compound; symmetry; method; remark; net moment per formula unit [μB]
WV3C3; I-43m; DFT (r2SCAN); -; 0.00
Ni2Co2V; C2/m; DFT (r2SCAN); -; 3.57
AlOs3U2; R-3m; DFT (r2SCAN); the magnetic order is undecided; 0.00
PtCo2Mn; P4/mmm; mBEEF; -; 8.04
BaMg; Cmcm; DFT-PBE; -; 0.00
Mn4LaCa2O8; Amm2; PBE+U; another spin order may be lower; 8.92
RhSbAs; P2_1/c; DFT (r2SCAN); -; 0.00
potassium hexafluorocobaltate(III) (K3CoF6); P2_1/c; r²SCAN+U; the magnetic order is undecided; 0.00
Mo4LiNa3O12; Im-3m; DFT (r2SCAN); -; 0.00
AgAlCl4; Pc; r²SCAN+rVV10; -; 0.00
epsilon-cobalt monosilicide; -; DFT (LDA); -; 0.00
NiPtFe2; Cmmm; DFT (LDA); another spin order may be lower; 6.13
Sr2MnReO6; I4/mmm; DFT (r2SCAN); -; 2.20
FeMn2LuSr2O9; P-3c1; r²SCAN+U; -; 11.00
MnFe7As8O32; Pm; r²SCAN+U; the magnetic order is undecided; 1.00
Cu2F5; C2/c; DFT (r2SCAN); -; 0.00
AuCo; P4/mmm; DFT (r2SCAN); another spin order may be lower; 2.01
MoGaO3; C2/c; r²SCAN+U; -; 0.00
BaBeSi2Te6; I4/mcm; r²SCAN+rVV10; -; 0.00
NaNiSn; Pnma; OFR2; -; 0.00
MoNb4Te4; I4/m; DFT (r2SCAN); -; 0.00
U6CN5; C2/m; DFT (r2SCAN); -; 0.00
Lu2CSe; P6_3/mmc; DFT (r2SCAN); -; 0.00
Mg8Ga4TiO16; P-1; DFT (r2SCAN); -; 0.00
HfW2O8; P-3m1; hybrid DFT (HSE06); -; 0.00
MgNiSn; Pnma; DFT (r2SCAN); -; 0.00
InAlF4; C2/c; r²SCAN+rVV10; -; 0.00
Ba2FeIrO6; P-3m1; DFT (r2SCAN); -; 0.74
Mo3Se4; R-3m; hybrid DFT (HSE06); not the ground state; 8.00
lithium iron(III) oxide (LiFeO2); P4_32_12; r²SCAN+U; -; 0.00
Sc2CeCs3S6; C2/m; r²SCAN+rVV10; -; 1.00
CrCdRbBr6; P312; r²SCAN+U+rVV10; -; 3.00